Calculations on amorphous Si62N38 at 2.305 g/cm³ with r2SCAN+rVV10 (remark: a learned potential made the glass; this method failed its lab check; its conductivities tend to be low) yield an Allen-Feldman thermal conductivity at 100 K of 0.389 W/(m·K), an Allen-Feldman thermal conductivity at 150 K of 0.566 W/(m·K), an Allen-Feldman thermal conductivity at 200 K of 0.684 W/(m·K), an Allen-Feldman thermal conductivity at 250 K of 0.763 W/(m·K), an Allen-Feldman thermal conductivity at 400 K of 0.882 W/(m·K) and an Allen-Feldman thermal conductivity at 500 K of 0.919 W/(m·K).
With r2SCAN+rVV10, we obtain for Ge18P7Te75 glass (remark: a learned potential made the glass; this method failed its lab check; its conductivities tend to be low) an Allen-Feldman thermal conductivity at 100 K of 0.121 W/(m·K), an Allen-Feldman thermal conductivity at 150 K of 0.125 W/(m·K), an Allen-Feldman thermal conductivity at 200 K of 0.126 W/(m·K), an Allen-Feldman thermal conductivity at 250 K of 0.127 W/(m·K), an Allen-Feldman thermal conductivity at 400 K of 0.128 W/(m·K) and an Allen-Feldman thermal conductivity at 500 K of 0.128 W/(m·K).
Calculations on (In2O3)0.79(Ga2O3)0.21 glass with r2SCAN+rVV10 (remark: a learned potential made the glass; this method failed its lab check; its conductivities tend to be low) yield an Allen-Feldman thermal conductivity at 100 K of 0.456 W/(m·K), an Allen-Feldman thermal conductivity at 150 K of 0.598 W/(m·K), an Allen-Feldman thermal conductivity at 200 K of 0.696 W/(m·K), an Allen-Feldman thermal conductivity at 250 K of 0.763 W/(m·K), an Allen-Feldman thermal conductivity at 400 K of 0.863 W/(m·K) and an Allen-Feldman thermal conductivity at 500 K of 0.892 W/(m·K).
With r2SCAN+rVV10, we obtain for Hf0.64Lu0.36O0.728N0.728 glass (remark: a learned potential made the glass; this method failed its lab check; its conductivities tend to be low) an Allen-Feldman thermal conductivity at 600 K of 0.870 W/(m·K).